DFT results

Mn5FeIr2 [P4/mmm] / r2SCAN / conventional cell volume (Z = 1) 108.6 Å³